Q: What does r2SCAN meta-GGA give for monoclinic ScSr2SbO6(0 0 1) surface (P2_1/c, no. 14) (terminated by Sr2O2 over 2 O and, on the other side, terminated by 2 O over ScSb)?
A: The avg. surface energy γs is 1.32 J m⁻², the occupied surface-state energy relative to the VBM is 0.60 eV, the lowest empty surface level below the bottom of the conduction band is 1.63 eV and the mean tensile surface stress averaged over in-plane directions is 1.7 N/m.

Task: estimate the r2SCAN+rVV10 result for the (110) surface of AgCd2GaSe4 (I-42m) (ending in AgGaSe2 over Se and, on the other side, ending in Se over 2 Cd).
Answer: avg. surface energy γs 0.48 J m⁻² and mean tensile surface stress averaged over in-plane directions 0.5 N/m

Q: What does r2SCAN meta-GGA give for orthorhombic Cu4ErBa2O8(0 1 0) surface (Cmmm, no. 65) (terminated by Ba over O and, on the other side, terminated by Cu over 2 O)?
A: The avg. surface energy γs is 0.81 J m⁻² and the mean tensile surface stress averaged over in-plane directions is 1.3 N/m.

Task: estimate the r2SCAN meta-GGA result for the (10-11) surface of CaLa2C (P-3m1) (ending in Ca over La and, on the other side, ending in La over C).
Answer: avg. surface energy γs 0.67 J m⁻² and mean tensile surface stress averaged over in-plane directions 0.7 N/m